Simulation summary

1. Ag2DyTbS4 (space group No. 35): DFT-r2SCAN cell volume 350.7 Å³, number of formula units Z 2, volume per atom 21.92 Å³
2. TaTiSi (space group No. 129): DFT-PBEsol cell volume (Z = 2) 97.26 Å³